DFT results

compound	symmetry	theory	result
Mg4AsSe2Cl	I4/mmm	r2SCAN+rVV10	volume of the conventional unit cell 327.2 Å³; number of atoms in the cell 16
Ba4Bi2S	No. 122	PBE	volume of the conventional unit cell (28 atoms) 1145 Å³
Zr2PS2	No. 166	r2SCAN+rVV10	cell volume V (hexagonal axes, Z = 3) 314.5 Å³
alpha-CsPbI3	Pm-3m	CHGNet 0.3.0 (machine-learned potential)	unit-cell volume 263.3 Å³; number of formula units Z 1
SnPbCl4	P-1	r2SCAN	unit cell volume 359.7 Å³; number of formula units Z 2; volume per atom 29.98 Å³
Ti2CN	No. 59	PET-MAD-S 1.6 (machine-learned potential)	cell volume 78.99 Å³; number of formula units Z 2
Ni	Fm-3m	PBEsol	volume of the unit cell 41.66 Å³; number of atoms in the cell 4
NbGaN2	No. 156	r2SCAN	unit cell volume 49.95 Å³; number of atoms in the cell 4
C2HO2NS2	P-1	r2SCAN+D4	cell volume (Z = 4) 437.4 Å³; volume per atom 13.67 Å³
Ni3AgAl4	No. 229	EAM (force field)	unit cell volume 233.6 Å³; number of formula units Z 2; volume per atom 14.60 Å³
Li2GeO3 (lithium metagermanate)	No. 36	PW91	cell volume V 268.2 Å³; number of formula units Z 4
rock-salt HfN	Fm-3m	optB86b-vdW	cell volume V (8 atoms) 92.09 Å³